chalcopyrite AlCuS2 by DFT (r2SCAN) -> r2SCAN-BTE phonon thermal conductivity at 300 K, maximised over all directions 7.13 W/m-K, isotropic average of the lattice thermal conductivity tensor at 300 K without isotopic disorder (phonon Boltzmann equation, r2SCAN meta-GGA) 7.08 W/m-K, Γ_4ph/Γ_total of heat-carrying phonons at 300 K (r2SCAN, BTE) 14.2 %, cutoff MFP giving half of the total lattice thermal conductivity at 300 K by the BTE with the r2SCAN meta-GGA 318.9 nm, r2SCAN phonon thermal conductivity in the a direction at 300 K from Boltzmann transport theory 7.13 W/m-K, b-axis κl at T = 300 K obtained by solving the BTE with the r²SCAN functional 7.13 W/m-K
trigonal HfN2Zn [#156] by DFT (r2SCAN) -> r2SCAN-BTE phonon thermal conductivity at 300 K, maximised over all directions 9.53 W/m-K